Simulation summary

Al1 Ga1 Mg1 O4 [P4₁22, No. 91], at T = 300 K
functional: r²SCAN
κ_L: 27 W m-1 K-1
lattice thermal conductivity without isotope scattering: 28 W m-1 K-1
lattice contribution to the thermal conductivity with 100 nm grains: 10 W m-1 K-1
lattice thermal diffusivity: 9.2 mm²/s
ρc_v: 2.97 MJ/(m³ K)
anharmonic phonon line width in % of frequency (heat-capacity-weighted average): 0.86

Al1 Cu1 Hf1 [P6̄2m, No. 189]
functional: r²SCAN
average atomic basin volume of hafnium from Bader analysis: 15.0 Å^3
average atomic basin volume of copper from Bader analysis: 22.2 Å^3
average atomic basin volume of aluminum from Bader analysis: 10.9 Å^3

AlV2O4 [I41md]
functional: r²SCAN+U
formation energy: -2.77 eV/atom

H2 Mn3 Na1 O12 P3 [C2/c, No. 15]
functional: r²SCAN+U
hole eff. mass (b direction): 1.8 m_0
valence-band hole effective mass at an angle of 2° to a: 5.7 m_0
hole effective mass at 2° from the c* axis: 32 m_0